Q: What does r²SCAN give for MgZnO2 (P3m1)?
A: The volume of the conventional unit cell is 47.22 Å³ and the number of formula units Z is 1.

Q: What does MEAM (force field) give for L10 NiFe (P4/mmm, tetragonal)?
A: The cell volume is 23.02 Å³ and the number of formula units Z is 1.

Q: What does PET-OMat-S (machine-learned potential) give for Ag1 In1 (Fd-3m, cubic)?
A: The conventional cell volume is 346.5 Å³ and the number of formula units Z is 8.

Q: What does GGA-PBE give for Fe3 Ge2 Pr1 (P6/mmm, hexagonal)?
A: The unit cell volume is 95.94 Å³, the number of formula units Z is 1 and the volume per atom is 15.99 Å³.

Task: estimate the r2SCAN+rVV10 result for Co2 Pt7 (P-31m, trigonal).
Answer: cell volume (Z = 1) 129.8 Å³

Q: What does PET-MAD-S 1.6 (machine-learned potential) give for rock-salt ScSe (Fm-3m)?
A: The volume of the unit cell is 162.3 Å³ and the number of atoms in the cell is 8.

Q: What does SevenNet-0 (machine-learned potential) give for CeZr (R-3m)?
A: The unit cell volume (hexagonal axes, 6 atoms) is 150.8 Å³.

Task: estimate the rev-vdW-DF2 result for O4 Sn3 Zn1 (Cm, monoclinic).
Answer: conventional cell volume (Z = 4) 532.1 Å³

Task: estimate the revPBE+D3(BJ) result for B3 AlP.
Answer: unit-cell volume 159.0 Å³ and number of atoms in the cell 8

Task: estimate the PET-MAD-S 1.6 (machine-learned potential) result for Ga1 N6 Sc5 (P-6m2, hexagonal).
Answer: cell volume V (12 atoms) 155.6 Å³

Task: estimate the r²SCAN result for Ge3 Li5 (P6_3/mcm, hexagonal).
Answer: cell volume V 263.7 Å³ and number of atoms in the cell 16

Q: What does GGA-PBEsol give for Se5 Ta1 V1 (Pm, monoclinic)?
A: The conventional cell volume (7 atoms) is 193.6 Å³.